Simulation summary

Crystal & Space group & Theory & Result \\
\hline
neodymium oxide NdO2 & #12 & r²SCAN & volume of the unit cell (12 atoms) 172.1 Å³ \\
intermetallic MgHg3RhNi & #12 & HISS & unit cell volume 238.4 Å³; number of formula units Z 2 \\
intermetallic Au4Ag & #139 & PET-OMat-S (machine-learned potential) & conventional cell volume (10 atoms) 178.9 Å³; volume per atom 17.89 Å³ \\
MoBSe & #164 & r²SCAN & unit cell volume (6 atoms) 89.28 Å³ \\
In2PAs & P3m1 & revTPSS & volume of the conventional unit cell 108.8 Å³; number of atoms in the cell 4 \\
intermetallic Y6PdPtAg4 & #139 & HSE06 & volume of the conventional unit cell (24 atoms) 556.7 Å³; volume per atom 23.20 Å³ \\
WSi2C3 & #44 & PBEsol & conventional cell volume (12 atoms) 134.0 Å³ \\
CuAu-ordered CuAlSe2 & - & r²SCAN & volume of the conventional unit cell (Z = 1) 86.28 Å³ \\
zirconium nickel phosphide ZrNi2P2 & #139 & PBEsol & volume of the conventional unit cell 127.0 Å³; number of atoms in the cell 10; volume per atom 12.70 Å³ \\
rock-salt GaN & Fm-3m & r²SCAN & unit cell volume (Z = 4) 75.40 Å³; volume per atom 9.425 Å³ \\
Sr2Pd3CuBi4 & P-4m2 & HISS & unit cell volume 251.8 Å³; number of atoms in the cell 10; volume per atom 25.18 Å³ \\
Na3Li(SO4)2·6H2O & #161 & r²SCAN+rVV10 & unit cell volume (hexagonal axes) 1780 Å³; number of atoms in the cell 192 \\
intermetallic Fe2PtCo6 & #12 & r²SCAN & unit-cell volume 209.5 Å³; number of formula units Z 2; volume per atom 11.64 Å³ \\
intermetallic Ni2AgAl5 & #44 & HSE06 & cell volume V (16 atoms) 225.7 Å³ \\
K2Rb2SeTe & R3m & PBEsol & unit cell volume (hexagonal axes) 778.2 Å³; number of formula units Z 3 \\
silver copper sulfide AgCuS4 & #10 & r²SCANh & cell volume 108.9 Å³; number of formula units Z 1 \\
RbTiF5 & P21 & r²SCAN+U & volume of the conventional unit cell 222.2 Å³; number of atoms in the cell 14 \\
HgCdTe2 & P-4m2 & Stillinger-Weber (force field) & volume of the conventional unit cell 135.4 Å³; number of formula units Z 1 \\
Ag3TaTe3Se & R3m & r²SCAN & unit cell volume (hexagonal axes, 24 atoms) 781.0 Å³ \\
barium palladium antimonide Ba3PdSb2 & #62 & r²SCAN+rVV10 & cell volume 859.4 Å³; number of formula units Z 4 \\
intermetallic MnFe2 & #164 & PBEsol & conventional cell volume (3 atoms) 32.05 Å³ \\
intermetallic MnAl12 & #204 & r²SCAN & unit cell volume (Z = 2) 414.7 Å³; volume per atom 15.95 Å³ \\
tantalum germanide Ta5Ge3 & #140 & r²SCAN0 & unit cell volume 521.3 Å³; number of atoms in the cell 32 \\
intermetallic ZrNbBi & #139 & optB88-vdW & unit cell volume (Z = 4) 271.9 Å³ \\